{"compound": "W2NbS3Te3", "space_group": "#8", "system": "two-dimensional structure, 1 layer thick", "method": "rVV10", "cleaving energy [J/m2]": 0.4}
{"compound": "Ir(111) contact to monolayer WS2", "method": "r²SCAN+rVV10", "unrelaxed W_sep [J/m2]": 1.25, "vertical separation dz at the interface [angstrom]": 2.31, "WF of the contact [eV]": 5.60, "vacuum-level shift ΔE_vac upon sheet adsorption [eV]": -0.945}